Computed values

Compound, Space group, Theory, Remark, Result
lead mercury zinc sulfide PbHg2ZnS4, "I-42m, tetragonal", HSE06, -, volume of the unit cell 419.9 Å³; number of atoms in the cell 16; volume per atom 26.25 Å³
CoH, P63/mmc, PBE, -, volume of the unit cell 25.44 Å³; number of atoms in the cell 4
Y8Rh3Pt2, Cmmm, r2SCAN, -, volume of the unit cell 641.4 Å³; number of formula units Z 2
zirconium orthogermanate, "P2_1/c, monoclinic", r2SCAN, -, volume of the unit cell 132.2 Å³; number of formula units Z 2
SSeSn2Te2, "P3m1, trigonal", LDA, -, volume of the unit cell 155.6 Å³; number of formula units Z 1
Hf3Mn2Pd intermetallic, "P4/mmm, tetragonal", r2SCAN, -, volume of the unit cell (6 atoms) 98.05 Å³
rock-salt YAs, Fm-3m, vdW-DF-C09, -, volume of the unit cell (8 atoms) 191.5 Å³; volume per atom 23.93 Å³
Hf2S3Te, "P3m1, trigonal", rev-vdW-DF2, -, volume of the unit cell 143.4 Å³; number of formula units Z 1
PtS2, P-3m1, LDA, -, volume of the unit cell (Z = 1) 49.55 Å³
KCo4Ga6 intermetallic, "Cmmm, orthorhombic", r2SCAN, -, volume of the unit cell 376.6 Å³; number of atoms in the cell 22; volume per atom 17.12 Å³
strontium sulphate, "I4_1/a, tetragonal", PBE, -, volume of the unit cell 318.7 Å³; number of atoms in the cell 24
ordered Mg0.8Hg0.2O, "I4/m, tetragonal", LDA, -, volume of the unit cell (20 atoms) 205.0 Å³
B1 indium monoarsenide, -, PBE, -, volume of the unit cell (8 atoms) 191.9 Å³; volume per atom 23.99 Å³
CsRbNa2ZrTiO6, Amm2, PBE0-1/3+SOC, -, volume of the unit cell 391.8 Å³; number of formula units Z 2
rubidium tribromide, "R-3m, rhombohedral", HSE06, -, "volume of the unit cell (hexagonal axes, Z = 3) 641.3 Å³"
α-zirconium, "P6_3/mmc, hexagonal", rSCAN, -, volume of the unit cell 46.78 Å³; number of atoms in the cell 2
CMoSi, "I4mm, tetragonal", PBEsol, -, volume of the unit cell 68.60 Å³; number of atoms in the cell 6
Th4N2Sb2SO, C222, LAK, -, volume of the unit cell 475.5 Å³; number of formula units Z 2; volume per atom 23.77 Å³
NbSe2Te2Zr, "P2/m, monoclinic", HSE06+D3(BJ), -, volume of the unit cell 141.2 Å³; number of atoms in the cell 6; volume per atom 23.54 Å³
strontium niobium iron sulfide Sr3NbFe2S9, "P-3m1, trigonal", r2SCAN, -, volume of the unit cell (Z = 1) 320.3 Å³
LiAgIn2I4, P2/m, r²SCAN+rVV10, -, volume of the unit cell (Z = 1) 267.8 Å³
calcium ruthenium trioxide, "Cmcm, orthorhombic", SevenNet-0 (machine-learned potential), -, volume of the unit cell 230.3 Å³; number of formula units Z 4
AuPoTl, "Pmma, orthorhombic", r²SCAN+rVV10, -, volume of the unit cell (6 atoms) 185.6 Å³
ZnO, I4/m, HSE06, -, volume of the unit cell (16 atoms) 226.8 Å³; volume per atom 14.18 Å³
ZrCl4, P2/c, PBE+D3(BJ), doubtful, volume of the unit cell (10 atoms) 272.4 Å³; volume per atom 27.24 Å³
AcAlCaHfO6, "P2_1, monoclinic", r2SCAN, -, volume of the unit cell 245.0 Å³; number of atoms in the cell 20; volume per atom 12.25 Å³
CaNi48Rh15 intermetallic, "P-6m2, hexagonal", r2SCAN, -, volume of the unit cell 743.7 Å³; number of formula units Z 1
Ti5NbIr6 intermetallic, "Immm, orthorhombic", r2SCAN, -, volume of the unit cell 359.7 Å³; number of atoms in the cell 24; volume per atom 14.99 Å³
LaCuOS, Cmme, LDA, -, volume of the unit cell 273.1 Å³; number of atoms in the cell 16
platinum aluminum silicide Pt3Al5Si, "Imm2, orthorhombic", PBEsol, -, volume of the unit cell 302.0 Å³; number of atoms in the cell 18
copper molybdenum oxide Cu2MoO4, "Fddd, orthorhombic", r2SCAN, -, volume of the unit cell 821.5 Å³; number of formula units Z 8
K2Y2S3O, Pm, MACE-MPA-0 (machine-learned potential), -, volume of the unit cell 194.6 Å³; number of formula units Z 1